Simulation summary

Mg3AlHf12C4N12 [Im-3m]
functional: DFT-r2SCAN
volume of the unit cell (64 atoms): 734.7 Å³

trigonal MnAgRbBr$_{6}$ [P312]
functional: r2SCAN+U+rVV10
volume of the unit cell (Z = 1): 303.4 Å³